Calculated properties

| Crystal | Space group | Case | Theory | Remark | Result |
|---|---|---|---|---|---|
| Hg3GeO4 | P1 | - | SevenNet-0 (machine-learned potential) | - | volume 19.6 Å³/atom |
| InAs0.125P0.875–In0.6875Al0.3125As0.75P0.25 heterointerface, pseudomorphic on InP(001) | - | - | HSE06 with spin–orbit coupling | - | electron barrier from the first layer into the second 0.135 eV; hole barrier from the first layer into the second -0.134 eV; calculated first layer's gap 1.234 eV; calculated second layer's gap 1.236 eV |
| V2Mo2Cr | Cmcm | - | r²SCAN | - | mean Bader basin volume (V) 11.2 Å³; mean Bader basin volume (Mo) 17.2 Å³; mean Bader basin volume (Cr) 13.1 Å³ |
| Mg3MoN4 | Pmn21 | - | HSE | - | lattice thermal conductivity along a at 300 K by the Boltzmann equation in HSE06 40.03 W/(m K); lattice thermal conductivity along b at 300 K by the Boltzmann equation in HSE06 33.08 W/(m K); lattice thermal conductivity along c at 300 K by the Boltzmann equation in HSE06 41.66 W/(m K); free path beyond which half of the heat is carried at 300 K by the Boltzmann equation in HSE06 147.0 nm; mean lattice thermal conductivity with one isotope of each element at 300 K by the Boltzmann equation in HSE06 41.02 W/(m K); share of the heat-carrying phonons' scattering that is by four-phonon collisions at 300 K by the Boltzmann equation in HSE06 2.4 % |
| CaNiGe | P21/c | - | r²SCAN | - | volume 19.2 Å³/atom |
| Mg3Se2S | Cc | sulfur-site nitrogen | r2SCAN+rVV10 with HSE06 band edges | further charges may be stable | transition level above valence band (0/-1) 1.23 eV; transition level below conduction band (0/-1) 2.62 eV |
| SrLa4Sb5 | Immm | - | r2SCAN+rVV10 | - | bulk modulus 52 GPa |
| Nb7B6C3 | Cmmm | - | r²SCAN | - | states at the Fermi level 0.18 per eV per atom |